First-principles data

Crystal; Symmetry; Case; Theory; Remark; Result
NiMnO2(OH); Cmc21, #36; -; HSE06; -; "maximum absolute site-projected moment within Mn spheres 3.30 μB; maximum absolute site-projected moment within Ni spheres 1.70 μB"
MgPSe3 homobilayer; -; -; r²SCAN+rVV10; -; "normal stiffness per unit area 43.1 GPa/nm; shear stiffness Ks 13.2 GPa/nm; gap between the layers' outermost nuclei 3.336 angstrom"
Sr6Ru5O18; R-3, #148; double counting: following, kelvin: 600; r²SCAN+DMFT at 600 K; -; proportion of states on the magnetic ions at the poorer edge of the DMFT band gap, defined as 0 if the gap is absent or set by a broad band 0.00 %
CrFe3Rh6; P21/m, #11; -; r²SCAN; -; net spin moment 0.99 Bohr magnetons per atom
NaBaRu2O8; C2/m; -; HSE06; -; calculated VBM–CBM gap 0.00 eV
quartz-type GeO2; -; pair made of hafnium substituting for germanium and a germanium monovacancy; r²SCAN; "Hf_Ge–v_Ge(-4) may not be converged; v_Ge(-4) may not be converged; v_Ge can rearrange into a lower defect"; binding energy Eb (positive means attraction) for Hf_Ge^0 + V_Ge^-4 → (Hf_Ge–V_Ge)^-4 1.40 eV
Pd3Ag2Ga; Cmmm, #65; -; r²SCAN; -; "gallium electric field gradient (Vzz) -2.37 ×10²¹ V/m²; Ga-site field-gradient asymmetry parameter 0.14; magnitude of the Ga quadrupole coupling constant 9.79 MHz; highest Ga NQR frequency 4.91 MHz"
double perovskite Sc2MnNiO6(010) slab; -; film thickness 5.3 Å; PBEsol; not the ground state; surface energy 1.56 J m⁻²